First-principles data

At the MPB, on r2SCAN with the gap of HSE06 level, LiCu3Re6Te3S8 [R-3c] shows a least pitch of two waveguides at 1310 nm of 963 nm.

At the MPB, on r2SCAN with the gap of HSE06 level, Sr3AlAs3 [Cmce] shows a least pitch of two waveguides at 1310 nm of 1114 nm.